r2SCAN0 predicts that K2CuNbS4 (Fddd) has a cell volume (64 atoms) of 1700 Å³.
r2SCAN+rVV10 predicts that TaTe3 (P63/mcm) has a cell volume V of 238.7 Å³, a number of formula units Z of 2 and a volume per atom of 29.84 Å³.